formula  space group  functional  remark  result
Ag3Sn with Pd on 7 of 18 Ag sites  -  r2SCAN  it fails the test of stability  volume change vs. the unreacted elements -8.01 %; heat of formation (ΔH$_{form}$) -0.2429 eV/atom; energy relative to competing phases 0.0689 eV/atom
Sc$_{3}$Ag$_{2}$Ga  P4/mmm  r2SCAN  -  energy above the hull (EAH) 21 meV per atom; cohesive energy 3.85 eV per atom; electronic density of states at the Fermi level N(E$_{F}$) 0.61 per eV per atom; bare Sommerfeld coefficient 8.58 mJ/(mol K²); theoretical density 5.96 g/cm³